Simulation summary

Formula & Symmetry & Method & Remark & Result \\
\hline
Ga$_2$InP$_2$Sb & Imm2 & r²SCAN & - & conventional cell volume (Z = 2) 296.3 Å³ \\
Fe$_3$AsO$_6$ & R-3 & r2SCAN+U & - & conventional cell volume (hexagonal axes) 855.6 Å³; number of atoms in the cell 60 \\
barium titanium cobalt oxide (Ba$_4$TiCoO$_8$) & Cmmm & GGA-PBEsol & - & conventional cell volume 403.1 Å³; number of atoms in the cell 28 \\
TaMo7 & P4/mmm & r2SCAN+SOC & - & conventional cell volume (Z = 1) 127.1 Å³ \\
WSiC2 & Cm & PET-OMat-S (machine-learned potential) & - & conventional cell volume 282.5 Å³; number of formula units Z 6; volume per atom 11.77 Å³ \\
TlAsS$_2$ & P2$_1$/c & PBE+D3 & D3 may have made this false & conventional cell volume (Z = 8) 859.8 Å³ \\
sodium silver iron sulfide (NaAgFe$_2$S$_4$) & Pc & r²SCAN & - & conventional cell volume 371.4 Å³; number of formula units Z 2 \\
Ir$_2$BaBP & I4mm & HISS & - & conventional cell volume (10 atoms) 184.2 Å³ \\
SnSrBaGeN$_4$ & I-4 & HSE06 & - & conventional cell volume 262.9 Å³; number of formula units Z 2 \\
Al3In & Pm-3m & MACE-MPA-0 (machine-learned potential) & - & conventional cell volume 75.36 Å³; number of atoms in the cell 4 \\
thallium selenide (Tl$_2$Se) & I422 & r2SCAN+rVV10 & - & conventional cell volume 907.5 Å³; number of formula units Z 10 \\
CaSrBa$_2$P$_2$O & Immm & MS-PBEl & - & conventional cell volume (Z = 2) 389.5 Å³ \\